First-principles data

Within OFR2, intermetallic PdCu2Ag (space group P4/mmm, No. 123) is found to have a conventional cell volume of 54.04 Å³ and a number of formula units Z of 1.